Simulation summary

## KAuC2 in P4/mmm, (110) surface, 9.0 Å film
BEEF-vdW results
surface ionization potential (IP): 5.12 eV

## Cu2 Hf3 Se8 Tl2 in C2/m
r²SCAN+rVV10 results
elastic stiffness constant C11: 42.6 GPa
elastic stiffness constant C12: 20.2 GPa
elastic stiffness constant C13: 17.3 GPa
elastic stiffness constant C22: 110 GPa
elastic stiffness constant C23: 19.0 GPa
elastic stiffness constant C33: 125 GPa

## hcp Fe in P63/mmc
PBEsol+DMFT results
largest lasting magnetic moment of any d shell in the paramagnetic regime: 0.307 μ_B
maximum instantaneous local moment of a d shell: 1.848 μ_B

## C1 Ge1 Mn2 in P63/mmc
r2SCAN meta-GGA results
mean atomic volume: 11.2 A^3/atom

## Nd(HCO2)3 in R3m
r2SCAN meta-GGA results
average Bader charge of Nd: 2.36 e
average Bader charge of H: 0.12 e
average Bader charge of C: 1.68 e
average Bader charge of O: -1.30 e

## Cu2ZnMnIn2O6 in Pm, start: r²SCAN+U
G0W0 from r²SCAN+U results
G0W0 band gap starting from r2SCAN+U: 1.47 eV
minimum spin-conserving direct band gap (G0W0 on r2SCAN+U): 1.63 eV
conduction-band-edge exchange splitting Δex (G₀W₀/r²SCAN+U): 0.00 eV
valence band edge spin splitting (G0W0 on r2SCAN+U): 0.00 eV

## Au1 Ca1 Co1 P1 in P4/nmm
r2SCAN meta-GGA results
absolute value of the nuclear quadrupole coupling constant of cobalt: 19.4 MHz
highest nuclear quadrupole resonance frequency of cobalt: 4.15 MHz
EFG asymmetry (P): 0.00

## Mg1 O1 in Fm-3m
BEEF-vdW, with its ensemble's spread results
formation energy per atom: -2.75 eV per atom
experiment: formation enthalpy = -601.6 kJ/mol (298 K, microcrystal)

## Al3 Co1 Zr1 in Pnma
r2SCAN meta-GGA results
volume-normalized absorption cross section of a small nanosphere in water (400–700 nm): 12 μm²/μm³
volume-normalized absorption cross section of a small nanosphere in water (700–1350 nm): 6.4 μm²/μm³

## K3 N11 P6 in P4132
r2SCAN meta-GGA results
G: 56.8 GPa
Young's modulus: 132 GPa
Poisson's ratio ν: 0.16
ρ: 2.69 g/cm^3
K: 63.9 GPa
A^U: 0.03

## Al1 Cu2 In1 Se4 in I-4
HSE06 + SOC results
equilibrium electron-hole pair density of the undoped crystal at 900 K: 5e+15 per cm³

## Ga-jadeite (NaGaSi2O6), T = 600 K
r2SCAN meta-GGA results
κL,a: 3.0 W/m·K
b-axis lattice thermal conductivity: 3.2 W/m·K
lattice thermal conductivity κl in the c direction: 4.9 W/m·K

## TlClO4 in Pnma
r²SCAN shifted to the HSE06 gap results
a-axis refractive index at 589 nm: 1.76
refractive index at 589 nm for light polarized along b: 1.75
index of refraction for c-polarized light (589 nm): 1.76
experiment: refractive index = 1.6541 (at 589 nm, greatest principal value), refractive index = 1.6446 (orthorhombic, at 589 nm, middle principal value)

## Ge/GaP0.625Sb0.375 on Ge(110)
HSE06 + SOC results
VBO (Ge relative to GaP0.625Sb0.375): 0.318 eV
computed bandgap of Ge: 0.716 eV

## Al3 Sc4 Sn1 in Pmm2
r2SCAN meta-GGA results
reflectance at 450 nm: 42 %
reflectance at 550 nm: 47 %
reflectance at 633 nm: 48 %
reflectance at 650 nm: 48 %

## Mn1 Pt1 S4 in C2/m, T = 600 K
r²SCAN+rVV10 results
3rd-order/2nd-order force ratio in percent for thermal displacements with classical statistics: 22
percent of heat-carrying phonon scattering due to four-phonon processes: 12
coherence contribution to lattice thermal conductivity in percent: 1